Simulation summary

## Mg2Ga2Se3S2 (space group P-3m1)
r2SCAN and r2SCAN+rVV10 results
frequency of the highest polar LO mode: 454 cm-1

## Sc3NbO (space group Pm-3m)
PBEsol+DMFT at 600 K with a fixed double counting results
minimum of the magnetic-ion character at the VBM and at the CBM (DMFT, 0 if gapless or if the gap is set by a wide band): 0.00 %

## Sr2CuAl (space group Amm2)
r²SCAN results
C44: 21.9 GPa
C55: 8.9 GPa
C66: 9.1 GPa

## intermetallic HfRhAu2 (space group Cmcm)
r²SCAN results
lightness in the CIE L*a*b* color space: 79
colour parameter a*: -3
color parameter b*: -1
C*_ab: 3

## thallium cerium gold selenide TlCeAuSe3 (space group Cmcm)
r2SCAN+rVV10 results
closest Au–Se contact distance: 2.56 angstrom
closest Ce–Se contact distance: 2.88 angstrom
closest Tl–Se contact distance: 3.29 angstrom

## LiBa2Al(CN2)4 (space group P2_12_12_1)
r²SCAN results
V_zz(Li): -0.038 ×10²¹ V/m²
Li quadrupolar asymmetry parameter η_Q: 0.96
modulus of the lithium nuclear quadrupole coupling e²Qq/h: 0.037 MHz
frequency of the uppermost Li NQR line: 0.021 MHz
V_zz(Al): -0.79 ×10²¹ V/m²
Al quadrupolar asymmetry parameter η_Q: 0.81

## ordered Ga0.4Al0.6As (space group Cm), V_As⁰ (site 3 of 5), 30-atom cell
WC results
remark: doubtful
total spin moment m_s of the cell: 0.427 μ_B
largest local magnetic moment (spin contribution): 0.045 μ_B

## Ba2TmRuO6 (space group Fm-3m)
r²SCAN results
m_e* (DOS): 1.5 m_0
effective conduction band density of states (300 K): 4.6e+19 per cm³
energy separation to the next conduction band of the same spin: 0.52 eV
effective mass of a hole (m*_h): 2.6 m_0
m_dh*: 3.3 m_0
effective DOS N_v (T = 300 K): 1.5e+20 per cm³

## ordered ZnGa0.5Al0.5 (space group C2/m), at 4 GPa
PBEsol results
volume: 15 Å3/atom

## calcium titanium fluoride CaTiF6 (space group Fm-3m)
GLLB-SC results
remark: doubtful
electron effective mass: 3.35 m_0

## Am6WO12 (space group R-3)
r²SCAN results
closest W–O contact distance: 1.94 angstrom
closest Am–O contact distance: 2.24 angstrom

## strontium scandium silver telluride SrScAgTe3 (space group C2/m)
WC results
remark: doubtful: the gap is so narrow that the bands may be inverted
harmonic mean of the directional hole effective masses: 0.252 m_0